DFT results

Compound; Space group; Case; Functional; Result
CoPd7; Fm-3m, No. 225; -; PBEsol+SOC; "density of states N(E) averaged over approximately EF ± 0.2 eV 1.705 states/eV per atom; maximum site-projected spin moment 2.111 Bohr magnetons; maximum on-site orbital magnetic moment (absolute value) 0.149 Bohr magnetons"
Sr3CaGe2S8; C2, No. 5; -; PET-OMat-S (machine-learned potential); "polycrystalline shear wave velocity 2.540 km s⁻¹; Debye characteristic temperature from elastic data 279.2 K"
NbRuRhSn; I-4m2, No. 119; -; r2SCAN meta-GGA; "ε1 at 633 nm 17; absorptive part ε2 of the complex permittivity for 633 nm light 28"
ZrSn2Te6; R-3, No. 148; -; HSE06+D3(BJ); "density of states N(E) averaged over approximately EF ± 0.2 eV 0.480 states/eV per atom; Voigt–Reuss–Hill shear modulus 6.51 GPa; isotropic Young's modulus in the Voigt–Reuss–Hill (VRH) scheme 18.59 GPa; elastic tensor component C11 70.87 GPa; elastic tensor component C12 34.23 GPa; elastic tensor component C13 32.29 GPa"
β-LiErO2; -; -; r2SCAN meta-GGA; "√⟨u_a²⟩ of Li at 298 K 0.154 Å; Li rms displacement from equilibrium along b, ⟨u_b²⟩^(1/2), at 298 K 0.104 Å; rms displacement of Li along c at 298 K 0.178 Å; √⟨u_a²⟩ of Er at 298 K 0.066 Å; Er rms displacement from equilibrium along b, ⟨u_b²⟩^(1/2), at 298 K 0.064 Å; rms displacement of Er along c at 298 K 0.066 Å"
CrO(OH); Pmn21, No. 31; at T = 300 K; r2SCAN+U; "phononic part of the thermal conductivity for heat flow along the crystallographic a axis 64 W m⁻¹ K⁻¹; lattice thermal conductivity along [010] 40 W m⁻¹ K⁻¹; κL,c 49 W m⁻¹ K⁻¹"
Ta3Nb2Te4; Cm; -; DFT-LDA; computed band-gap energy 0.0 eV
ordered Mg0.5Hg0.5Te; Pmn21, No. 31; free holes; HSE06 + SOC; "(PF/τ)_max (300 K) 7.1 ×10¹⁰ W/(m K² s); (PF/τ)_max (600 K) 17 ×10¹⁰ W/(m K² s); (PF/τ)_max (900 K) 27 ×10¹⁰ W/(m K² s)"